DFT results

1. KEr(SO4)2 [P2_1/c], 300 K: r²SCAN cubic-to-harmonic force ratio in percent at classical thermal displacements 13